{"compound": "Zr4SnPN2", "space_group": "P-6m2", "method": "DFT-PBEsol", "lowest optical phonon at the zone centre (negative if imaginary) [cm⁻¹]": 81.76, "resistivity from phonons at 300 K (in the basal plane) [μΩ cm]": 15.05, "resistivity from phonons at 300 K (along c) [μΩ cm]": 51.93, "electron-phonon coupling constant λ": 0.327, "electrons' mean free path at 300 K [nm]": 8.854}
{"compound": "HfNbSn", "space_group": "I4/mmm", "method": "DFT-r2SCAN", "unscreened plasma energy of free electrons [eV]": 3.76, "least unscreened plasma energy over polarisations [eV]": 3.59, "lowest plasmon [eV]": 18.03, "sunlight absorbed by an opaque piece [%]": 44, "daylight through a 10 nm film [%]": 22, "width of hyperbolic range [eV]": 0.00}
{"compound": "a-Hf0.39Zr0.36La0.25O0.94N0.62", "method": "r²SCAN+rVV10", "remark": "a learned potential made the glass", "electronic dielectric constant": 5.63, "static dielectric constant": 27.1}
{"compound": "Ca3AlGe2", "space_group": "Pnma", "method": "DFT-r2SCAN", "field gradient Vzz (Al) [×10²¹ V/m²]": 1.00, "field gradient's asymmetry (Al)": 0.08, "quadrupole coupling size (Al) [MHz]": 3.55, "highest NQR line (Al) [MHz]": 1.06}
{"compound": "V5Si3", "space_group": "I4/mcm", "method": "DFT-r2SCAN", "reflectance (450 nm) [%]": 50, "reflectance (550 nm) [%]": 52, "reflectance (633 nm) [%]": 54, "reflectance (650 nm) [%]": 54}
{"compound": "Rb2BaCeS4", "space_group": "Imma", "method": "r²SCAN+rVV10", "volume [Å³ per atom]": 30.9}
{"compound": "a-O66.67Si33.33", "system": "interstitial Na atom (Na_i), site-averaged", "method": "DFT-HSE06", "remark": "this method failed its lab check; a learned potential made the glass; HSE06 spreads holes too much in silica", "transition level above valence band (+1/0) [eV]": 6.78, "transition level below conduction band (+1/0) [eV]": 0.71}
{"compound": "wolframite-type NiMoO4", "space_group": "P2/c", "method": "DFT-HSE06", "lattice constant a [Å]": 4.606, "lattice constant b [Å]": 5.687, "lattice constant c [Å]": 4.856, "density [g/cm³]": 5.709, "mean distance to the nearest neighbour [Å]": 1.850, "β of the conventional cell [°]": 90.71}